Computed values

Q: What does r2SCAN meta-GGA give for Bi2O10Se3 (space group C2/c)?
A: The ε∞ is 4.01, the ionic contribution to the dielectric constant is 12.1, the optical refractive index is 2.00, the birefringence δ is 0.183, the R (below Eg) is 0.112 and the electronic dipole polarizability is 27.0 Å³ per formula unit.

Q: What does r2SCAN meta-GGA give for F4La2Se (space group R-3m)?
A: The ε∞ is 4.09, the ionic contribution to the dielectric constant is 11.7, the optical refractive index is 2.02, the birefringence δ is 0.077, the R (below Eg) is 0.114 and the electronic dipole polarizability is 14.3 Å³ per formula unit.

Q: What does HSE06 hybrid DFT give for C8H7O9Tb (space group P-1)?
A: The ε∞ is 2.70, the optical refractive index is 1.64, the birefringence δ is 0.103, the R (below Eg) is 0.059 and the electronic dipole polarizability is 19.9 Å³ per formula unit.

Task: estimate the r²SCAN and r²SCAN+rVV10 result for AgBaS3Y (space group P21/m).
Answer: ε∞ 5.63, ionic contribution to the dielectric constant 7.80, optical refractive index 2.37, birefringence δ 0.139, R (below Eg) 0.166 and electronic dipole polarizability 21.6 Å³ per formula unit